Computed values

Formula & Symmetry & Case & Functional & Surface ionization energy [eV] \\
\hline
AgZnPS$_{4}$ & Pna2$_{1}$, No. 33 & (100) facet, 2 S termination above Zn, from the bulk band edges & hybrid DFT (HSE06) & 6.7 \\